First-principles data

compound; theory; remark; result; measured
Sb(0001) on LaAlO3(11−20) (rhombohedral perovskite structure); r²SCAN+rVV10 with HSE06 band edges; -; electron barrier 2.00 eV; -
YSi(010)/Bi12GeO20(110) stack; r²SCAN+rVV10 with HSE06 band edges; this method failed a lab check: a barrier's change between two metals on one substrate; "electron barrier 0.441 eV; hole barrier 2.93 eV"; -
Sm(0001)/HfPdSn(110) stack; r²SCAN+rVV10 with HSE06 band edges; "this method failed a lab check: a barrier's change between two metals on one substrate; 4f levels left out"; "electron barrier 0.19 eV; hole barrier 0.39 eV"; -
amorphous Hf0.8Zr0.2O2 on GaN; r²SCAN with hybrid band edges; "a learned potential made the glass; this method failed a lab check: barrier for electrons"; electron barrier 1.773 eV; -
Yb on 6H-SiC(000-1); r²SCAN with HSE06 band edges; this method failed its lab check; "electron barrier 1.86 eV; hole barrier 1.04 eV"; -
c-BN(110) covered by Zr3Si2; r²SCAN with HSE06 band edges; this method failed its lab check; "electron barrier 2.84 eV; hole barrier 2.95 eV"; -
Ni(111) bonded to ilmenite-structured MgTiO3(0001); r²SCAN+rVV10 with HSE06 band edges; -; electron barrier 2.11 eV; -
MoGe2(101)/rhombohedral GeTe(11-20) stack; r²SCAN+rVV10 with HSE06 band edges; this method failed a lab check: a barrier's change between two metals on one substrate; electron barrier 0.819 eV; -
Ag on GaAs(001); r²SCAN with HSE06 band edges; "this method failed a lab check: a barrier's change between two contacts on one III–V crystal; this method failed a lab check: a barrier's change between two nitrides or other such compounds on Si or Ge"; "electron barrier 0.77 eV; hole barrier 0.45 eV"; Ag on GaAs: Schottky barrier for electrons = 0.9 eV (n-type, NH4OH:H2O2:H2O etched (residual oxide 8-10 A), as-deposited contact, current-voltage), Schottky barrier for holes = 0.44 eV (300 K, p-type)
PtSi(101)/BaS3(101) stack; r²SCAN+rVV10 with HSE06 band edges; this method failed a lab check: a barrier's change between two metals on one substrate; "electron barrier 1.73 eV; hole barrier 0.72 eV"; -
TiN(100)/MgSb2O6(001) stack; r²SCAN+rVV10 with HSE06 band edges; this method failed a lab check: a barrier's change between two metals on one substrate; "electron barrier 0.0186 eV; hole barrier 3.25 eV"; -
Y0.8Al0.2O1.5/Si3Ge; r²SCAN with hybrid band edges; "a learned potential made the glass; this method failed its lab check"; "electron barrier 2.164 eV; hole barrier 3.016 eV"; -
NiGe on InGaP2(110); r²SCAN with HSE06 band edges; "this method failed a lab check: a barrier's change between two contacts on one III–V crystal; this method failed a lab check: a barrier's change between two nitrides or other such compounds on Si or Ge"; "electron barrier 0.79 eV; hole barrier 0.95 eV"; -
tetragonal YSi2(001)/rhombohedral BaTiO3(11-20) stack; r²SCAN+rVV10 with HSE06 band edges; this method failed a lab check: a barrier's change between two metals on one substrate; "electron barrier 0.21 eV; hole barrier 3.45 eV"; -
Ag(111)/AgAlSe2(103) stack, coincidence cell 2; r²SCAN+rVV10 with HSE06 band edges; this method failed a lab check: a barrier's change between two metals on one substrate; "electron barrier 0.901 eV; hole barrier 1.41 eV"; -
InAs(001) covered by PtAl2; r²SCAN with HSE06 band edges; this method failed its lab check; "electron barrier -0.49 eV; hole barrier 0.74 eV"; -